{"compound": "Ga₂Al₂BAs₅", "space_group": "R3m", "method": "DFT (PBEsol)", "remark": "doubtful", "κL,c(300 K) [W/(m K)]": 12.01}
{"compound": "ScBi₂", "space_group": "I4/mmm", "method": "r2SCAN+rVV10", "second-order elastic constant C11 [GPa]": 89.2, "second-order elastic constant C12 [GPa]": 52.3, "second-order elastic constant C13 [GPa]": 14.1, "second-order elastic constant C33 [GPa]": 40.4, "second-order elastic constant C44 [GPa]": 29.0, "second-order elastic constant C66 [GPa]": 35.8}
{"compound": "film of TaSb₂ (001) on ZnO (112̄0)", "method": "r2SCAN+rVV10", "remark": "this method failed a lab check: work of separation", "work of separation W_sep [J/m^2]": 2.05}
{"compound": "Zn(NH3)CO3", "space_group": "Pna21", "system": "holes", "method": "HSE06 with spin–orbit coupling", "remark": "The holes are so heavy that they may hop rather than move in bands, which the calculation assumes", "thermopower at 600 K for a doping level of 1e+18 cm⁻³ [uV/K]": 791, "thermopower at 600 K for a doping level of 1e+19 cm⁻³ [uV/K]": 592, "thermopower at 600 K for a doping level of 1e+20 cm⁻³ [uV/K]": 395, "thermopower at 600 K for a doping level of 1e+21 cm⁻³ [uV/K]": 202}